Computed values

r²SCAN+rVV10 run on Ba2AgHfS5 (Cmc21) finished: energy above hull = 98 meV/atom, cohesive energy = 4.99 eV/atom, states at Fermi level = 0.29 per eV per atom, unenhanced Sommerfeld coefficient = 6.21 mJ/(mol K²), density = 5.35 g/cm³, formation energy with spin-orbit coupling = -1.690 eV/atom
r²SCAN run on Ca2LaIr (Pnma, orthorhombic) finished: energy above hull = 19 meV/atom, cohesive energy = 4.23 eV/atom, states at Fermi level = 0.59 per eV per atom, unenhanced Sommerfeld coefficient = 5.52 mJ/(mol K²), density = 5.55 g/cm³, formation energy with spin-orbit coupling = -0.399 eV/atom
r²SCAN run on YCu4P3 (P4/nmm, tetragonal) finished: energy above hull = 61 meV/atom, cohesive energy = 4.24 eV/atom, states at Fermi level = 0.14 per eV per atom, unenhanced Sommerfeld coefficient = 2.56 mJ/(mol K²), density = 6.20 g/cm³
r²SCAN run on V5W2Ir (I4/mmm, tetragonal) finished: energy above hull = 31 meV/atom, cohesive energy = 6.10 eV/atom, states at Fermi level = 0.41 per eV per atom, unenhanced Sommerfeld coefficient = 7.76 mJ/(mol K²), density = 12.19 g/cm³, formation energy with spin-orbit coupling = -0.289 eV/atom
r²SCAN run on Hf2ZrSi2 (P4/mbm, tetragonal) finished: energy above hull = 23 meV/atom, cohesive energy = 6.40 eV/atom, states at Fermi level = 0.68 per eV per atom, unenhanced Sommerfeld coefficient = 8.05 mJ/(mol K²), density = 9.21 g/cm³, formation energy with spin-orbit coupling = -0.855 eV/atom
r²SCAN run on ScZr2Mn9 (C2, monoclinic) finished: energy above hull = 54 meV/atom, cohesive energy = 3.78 eV/atom, states at Fermi level = 0.64 per eV per atom, unenhanced Sommerfeld coefficient = 18.2 mJ/(mol K²), density = 6.06 g/cm³
r²SCAN run on VIrGa (Cmcm, orthorhombic) finished: energy above hull = 35 meV/atom, cohesive energy = 5.38 eV/atom, states at Fermi level = 0.50 per eV per atom, unenhanced Sommerfeld coefficient = 3.54 mJ/(mol K²), density = 12.54 g/cm³, formation energy with spin-orbit coupling = -0.499 eV/atom
r²SCAN run on Zr2FePd9 (P4/mmm, tetragonal) finished: energy above hull = 0.0 meV/atom, cohesive energy = 5.04 eV/atom, states at Fermi level = 0.16 per eV per atom, unenhanced Sommerfeld coefficient = 4.4 mJ/(mol K²), density = 10.69 g/cm³